crystal & symmetry & system & method & remark & result \\
\hline
MnNi$_{3}$Zn$_{2}$ & P4/mmm, no. 123 & - & r2SCAN meta-GGA & - & bare conduction-electron plasma energy E$_{p}$ 5.84 eV; minimum unscreened plasma energy over polarizations 5.70 eV; lowest volume plasmon energy E$_{p}$ 14.22 eV; −ε$_{1}$/ε$_{2}$ at 633 nm 0.38; absorptance averaged over the solar spectrum in the opaque limit 39 %; visible light transmission (VLT) through a 10 nm film 32 % \\
Ba$_{4}$Mg$_{3}$Zn & P4/mmm, no. 123 & neutral zinc-site vacancy, 32-atom cell, from the pure elements & r2SCAN+SOC & doubtful: it includes the strain energy of another functional's geometry & energy of formation 0.51 eV \\
CrAlF$_{6}$ & P4/mmm, no. 123 & P4/mmm order with 67% unlike pairs & DFT (PBEsol) & - & magnetization M 0.38 μB/atom \\
La$_{8}$CuMn$_{7}$O$_{24}$ & Pm$\bar{3}$m, no. 221 & - & r2SCAN+U & - & C$_{11}$ 315 GPa; C$_{12}$ 126 GPa; C$_{44}$ 92.8 GPa \\
Au₂CeGe₂ & C2/m & - & r2SCAN meta-GGA & - & E$_{f}$ -0.59 eV atom⁻¹ \\
BaSiO3 & C2/c & at 300 K & r2SCAN meta-GGA & - & median mean free path of heat-carrying phonons 47 nm; κ-weighted median phonon speed 2.5 km/s; median lifetime of the phonons responsible for heat conduction 17 ps \\
Eu$_{2}$Co$_{3}$O$_{8}$ & C2/m, no. 12 & - & r2SCAN+U & - & computed band-gap energy 0.57 eV \\
Zr2RuRh & P4/mmm & - & r2SCAN meta-GGA & - & ρλ along the worst axis 9.28 ×10⁻¹⁶ Ω m² \\
K$_{2}$MgCl$_{4}$ & I4/mmm, no. 139 & electrons & r2SCAN+SOC & - & thermoelectric power (TEP) at 300 K with doping of 1e+18 per cubic centimetre -383 μV K⁻¹; thermoelectric power (TEP) at 300 K with doping of 1e+19 per cubic centimetre -194 μV K⁻¹; thermoelectric power (TEP) at 300 K with doping of 1e+20 per cubic centimetre -59 μV K⁻¹ \\
TaNiRuPd & Pmmm, no. 47 & - & r2SCAN meta-GGA & - & bare conduction-electron plasma energy E$_{p}$ 4.11 eV; minimum unscreened plasma energy over polarizations 3.56 eV; lowest volume plasmon energy E$_{p}$ 9.33 eV; absorptance averaged over the solar spectrum in the opaque limit 38 %; visible light transmission (VLT) through a 10 nm film 9 %; hyperbolic window width 0.00 eV \\
Zr$_{5}$Zn$_{4}$Si$_{4}$ & I4/m, no. 87 & - & r2SCAN meta-GGA & - & average Bader volume of Zr 15.7 Å3; average Bader volume of Zn 14.8 Å3; average Bader volume of Si 20.8 Å3 \\
Cu$_{3}$CrF$_{8}$ & C2, no. 5 & - & r2SCAN+U & - & volume scaling exponent of the magnetic moment 0.03; inverse volume compressibility 53.8 GPa \\
C8H18Cl2N6O4Pt & P-1 & - & r2SCAN+rVV10 & - & electron m* at 8° relative to [1$\bar{1}$0] 20 m_e; electron m* at 6° relative to [11$\bar{1}$] 37 m_e; electron m* at 13° relative to [101] 46 m_e \\
Ti4C3N & Pm-3m & wavelength: 633, thickness: 10 & r2SCAN, from the optical spectrum & - & free-carrier plasma energy 4.82 eV \\
Sr$_{2}$CeTaO$_{6}$ & P2$_{1}$/c, no. 14 & - & HSE06 hybrid DFT & - & computed band-gap energy 2.77 eV \\
AgGaTeS & Cc & Mn on Ga's site & r2SCAN+rVV10, against HSE06's band edges & - & E$_{A}$ − E$_{V}$ 0.51 eV; depth of the deepest CTL from the closest band edge 0.51 eV \\